Computed values

| crystal | symmetry | case | method | remark | result |
|---|---|---|---|---|---|
| Ti₁.₂₅Sc₃.₇₅Ge₄ | Pnma | substitutionally disordered alloy | r²SCAN | The cell didn't keep the structure that is given, since it was strained by 7%, so its values are those of a distorted form | volume per atom 18.7 A^3/atom |
| triclinic C₈H₁₆CuN₈Ni | P1̄ | - | r2SCAN+rVV10 | - | energy above hull (E_hull) 163 meV atom⁻¹; cohesive energy 4.38 eV/atom; density 1.83 g/cc |
| tetragonal IrNb₂Ta | P4₂/mmc | - | r²SCAN | - | Fermi-level density of states 0.46 per eV per atom |
| CaNi4Cu8 | I4/mmm | - | r²SCAN | - | ω_p 4.31 eV; v_F,rms 4.16 ×10⁵ m/s; ρλ 11.8 ×10⁻¹⁶ Ω m²; lowest plasma frequency ω_p 4.22 eV; max. plasma freq. 4.49 eV; resistivity–mean free path product along the best axis 10.6 ×10⁻¹⁶ Ω m² |
| monoclinic arsenic trioxide | P2₁ | - | a fit to the RPA's screening (on r2SCAN's bands) | - | range-separation parameter of the model dielectric function 1.28 Å⁻¹ |
| cubic AlCoVLi | F4̄3m | +2.4% biaxial strain in the (001) plane, other dimensions held | r²SCAN | - | computed energy band gap 0.41 eV |
| LaAg2 | Imma | (011) surface, ending in Ag over LaAg | r²SCAN | - | mean of the two principal surface stresses (tension positive) 0.5 N/m |
| orthorhombic InZn₅Ba₂ | Cmcm | - | r²SCAN | - | shortest Zn–Zn distance 2.60 Å; shortest Zn–In distance 2.82 Å; shortest Ba–Zn distance 3.29 Å |
| trigonal Au₄Cd₃Sr | P3m1 | - | PET-OMAD-S (machine-learned potential) | - | stiffness matrix element C44 8.97 GPa; ν_VRH 0.424; longitudinal wave velocity of the polycrystalline aggregate 2.540 km s⁻¹; polycrystalline transverse sound velocity 0.924 km s⁻¹; Debye temperature from elastic constants 111.3 K |
| monoclinic C₈H₁₂N₂O₄S₂Zn | P2₁ | - | r2SCAN+rVV10 | - | mean Bader charge on nitrogen atoms -1.12 e; mean Bader charge on hydrogen atoms 0.14 e; mean Bader charge on zinc atoms 1.32 e; mean Bader charge on carbon atoms 0.54 e; mean Bader charge on oxygen atoms -1.27 e; mean Bader charge on sulfur atoms -0.01 e |
| cubic aluminum nitride | Fm3̄m | Ti dopant on an Al site | HSE06 | - | (+1/0) donor level above the valence band 2.43 eV; (+1/0) donor level below the conduction band 3.63 eV; (0/−1) acceptor level above the valence band 3.89 eV; (0/−1) acceptor level below the conduction band 2.17 eV; (−1/−2) double acceptor level above the valence band 5.12 eV; (−1/−2) double acceptor level below the conduction band 0.94 eV |
| monoclinic tungsten diarsenide | C2/m | +3% uniaxial strain along [010] | WC | - | DOS near E_F (about ±0.2 eV) 0.440 states/eV per atom |
| TaCo3Ga2 | P-3m1 | (01-12) surface | r²SCAN | - | work function φ 4.60 eV |
| amorphous alumina/Sb₃Al interface | - | - | r2SCAN with HSE06 band edges | a learned potential made the glass; doubtful | p-SBH 4.065 eV |
| orthorhombic Zn₄TeSSe₂ | P222₁ | 2 + 2 superlattice | MS0 | - | m_h* (harmonic average over directions) 0.292 m_0 |
| monoclinic In₂CdCu₂Se₅ | Cm | +1.6% biaxial strain in the (001) plane, other dimensions held | SevenNet-l3i5 (machine-learned potential) | - | strain energy 4.593 meV atom⁻¹; half-trace of the in-plane stress tensor (compression negative) 1.689 GPa |